DFT results

When chalcopyrite CuGaS2 (I-42d) is calculated with HSEsol, the magnetic moment is 0.00 μB/formula unit.
We ran HSEsol on ThNH (P63/mmc) and found that its magnetic moment is 0.00 μB/formula unit.
We ran r2SCAN+rVV10 on Bi2O3 (C2/c) and found that its magnetic moment is 0.00 μB/formula unit.
When TbSI (Cmcm) is calculated with PBE (remark: 4f moments left out), the magnetic moment is 0.00 μB/formula unit.